Simulation summary

formula & space group & functional & result & observed \\
\hline
silver chromium disulfide & C2/m & DFT-PBE & mass density 4.77 g/cm3; formation energy ΔEcp relative to the most competing phases -6 meV atom⁻¹; crystal binding energy relative to isolated atoms 3.71 eV atom⁻¹ & - \\
TaB4 & C2/m & DFT (r2SCAN) & mass density 9.06 g/cm3; crystal binding energy relative to isolated atoms 6.88 eV atom⁻¹; Fermi-level density of states 0.198 per eV per atom & - \\
molybdenum(IV) sulfide & Imm2 & DFT-PBE & mass density 4.60 g/cm3; formation energy ΔEcp relative to the most competing phases 231 meV atom⁻¹; crystal binding energy relative to isolated atoms 4.80 eV atom⁻¹; Fermi-level density of states 0.21 per eV per atom & MoS2 (P63/mmc): density 4.96 g/cm³; MoS2 (molybdenite-2H, P63/mmc): cohesive energy 1488.1 kJ/mol (298 K, enthalpy of atomisation from thermochemical data) \\
LiAg3 & I4/mmm & DFT (r2SCAN) & mass density 8.28 g/cm3; formation energy ΔEcp relative to the most competing phases -5 meV atom⁻¹; crystal binding energy relative to isolated atoms 2.66 eV atom⁻¹; Fermi-level density of states 0.27 per eV per atom & - \\
ordered Ba0.5Sr0.5O & P4/mmm & DFT-PBEsol & mass density 5.637 g/cm3; nearest-neighbor distance averaged over all atoms 2.663 Å; average distance from Sr to its 6 nearest neighbors 2.665 Å; average distance from Ba to its 6 nearest neighbors 2.665 Å & - \\
K4MoO4(SO4) & F222 & DFT (r2SCAN) & mass density 2.69 g/cm3; formation energy ΔEcp relative to the most competing phases 31 meV atom⁻¹; crystal binding energy relative to isolated atoms 4.61 eV atom⁻¹ & - \\
Rb2TaBr4F2 & C2/m & r2SCAN+rVV10 & mass density 4.57 g/cm3; formation energy ΔEcp relative to the most competing phases 16 meV atom⁻¹; crystal binding energy relative to isolated atoms 4.11 eV atom⁻¹ & - \\
NaLiSn2S5 & C2221 & DFT (r2SCAN) & mass density 3.04 g/cm3; formation energy ΔEcp relative to the most competing phases 46 meV atom⁻¹; crystal binding energy relative to isolated atoms 3.47 eV atom⁻¹ & - \\
CsCuF5 & Cc & DFT (r2SCAN) & mass density 4.03 g/cm3; formation energy ΔEcp relative to the most competing phases 3 meV atom⁻¹; crystal binding energy relative to isolated atoms 3.18 eV atom⁻¹ & - \\
α-TiNBr & Pmmn & rev-vdW-DF2 & mass density 4.28 g/cm3; formation energy ΔEcp relative to the most competing phases -28 meV atom⁻¹ & - \\
Cl2·H2O & P21 & r2SCAN+D4 & mass density 1.72 g/cm3; formation energy ΔEcp relative to the most competing phases 30 meV atom⁻¹ & - \\
cesium lead trichloride & Fddd & r2SCAN+rVV10 & mass density 3.74 g/cm3; formation energy ΔEcp relative to the most competing phases 96 meV atom⁻¹; crystal binding energy relative to isolated atoms 3.30 eV atom⁻¹ & CsPbCl3 (cubic perovskite, Pm-3m): density 4.168 g/cm³ (323 K, X-ray density) \\
RbSb & Cmmm & r2SCAN+rVV10 & mass density 4.28 g/cm3; crystal binding energy relative to isolated atoms 2.25 eV atom⁻¹; Fermi-level density of states 0.027 per eV per atom & RbSb (phase not stated): density 4.08 g/cm³ (X-ray) \\
Cs2ZrF6 & Pnnm & DFT (r2SCAN) & mass density 4.40 g/cm3; crystal binding energy relative to isolated atoms 5.06 eV atom⁻¹ & - \\
rubidium calcium trichloride & R-3c & r2SCAN+rVV10 & mass density 2.60 g/cm3; formation energy ΔEcp relative to the most competing phases 8 meV atom⁻¹; crystal binding energy relative to isolated atoms 4.03 eV atom⁻¹ & - \\
LuRh6SbAs3 & P-6m2 & DFT (r2SCAN) & mass density 10.67 g/cm3; formation energy ΔEcp relative to the most competing phases 34 meV atom⁻¹; crystal binding energy relative to isolated atoms 5.05 eV atom⁻¹; Fermi-level density of states 0.52 per eV per atom & - \\
Cu2WO6 & P42/mnm & DFT (r2SCAN) & mass density 7.36 g/cm3; formation energy ΔEcp relative to the most competing phases 109 meV atom⁻¹; crystal binding energy relative to isolated atoms 4.91 eV atom⁻¹ & - \\
Na2AgBiO4 & P21/m & DFT (r2SCAN) & mass density 6.26 g/cm3; formation energy ΔEcp relative to the most competing phases 25 meV atom⁻¹; crystal binding energy relative to isolated atoms 3.51 eV atom⁻¹ & - \\
RbSb2F7 & P21/m & DFT (r2SCAN) & mass density 4.07 g/cm3; formation energy ΔEcp relative to the most competing phases 20 meV atom⁻¹; crystal binding energy relative to isolated atoms 3.83 eV atom⁻¹ & RbSb2F7 (monoclinic, P21/c): density 4.328 g/cm³ \\
Ba2SbH & I-42d & DFT-PBE & mass density 4.82 g/cm3; formation energy ΔEcp relative to the most competing phases 165 meV atom⁻¹; crystal binding energy relative to isolated atoms 2.87 eV atom⁻¹ & - \\
SnSiF6 & P3 & DFT (r2SCAN) & mass density 4.02 g/cm3; formation energy ΔEcp relative to the most competing phases 28 meV atom⁻¹; crystal binding energy relative to isolated atoms 4.67 eV atom⁻¹ & - \\
CaSO4·2H2O gypsum & - & DFT (r2SCAN) & mass density 2.34 g/cm3; formation energy ΔEcp relative to the most competing phases 3 meV atom⁻¹; crystal binding energy relative to isolated atoms 4.33 eV atom⁻¹ & density 2.32 g/cm³ (gypsum, 293 K) \\
Hf2Li & I4/mmm & DFT-PBEsol & mass density 9.896 g/cm3; nearest-neighbor distance averaged over all atoms 3.003 Å; lattice constant a 3.138 Å; cell parameter along the c axis 12.41 Å; average of the 12 shortest interatomic distances from the Li site 3.088 Å & - \\
PdAlO2 & R-3m & DFT (r2SCAN) & mass density 6.63 g/cm3; formation energy ΔEcp relative to the most competing phases -11 meV atom⁻¹; crystal binding energy relative to isolated atoms 5.57 eV atom⁻¹; Fermi-level density of states 0.11 per eV per atom & - \\